- amorphous SiO2, Co on Si's site: HSE06 (remark: this method failed its lab check; a learned potential made the glass; HSE06 spreads holes too much in silica) standard deviation over sites of the +1/0 transition level above the valence band edge 0.15 eV, standard deviation over sites of the 0/-1 transition level above the valence band edge 0.11 eV, standard deviation over sites of the -1/-2 transition level above the valence band edge 0.15 eV
- non-crystalline LaO (atomic ratio La:O = 40:60), substitutional Al on the La site (AlLa): HSE06 (remark: this method failed its lab check; a learned potential made the glass; the carrier often lies away from the defect) standard deviation over sites of the +1/0 transition level above the valence band edge 0.25 eV, standard deviation over sites of the 0/-1 transition level above the valence band edge 0.18 eV